compound & space group & theory & reflectance at 450 nm [%] & reflectance at 550 nm [%] & reflectance at 633 nm [%] & reflectance at 650 nm [%] \\
\hline
IrPdZnGa & P4mm & DFT-r2SCAN & 41 & 49 & 54 & 55 \\
Ca3Pd4Sn2P2 & P-3m1 & DFT-r2SCAN & 53 & 49 & 43 & 40 \\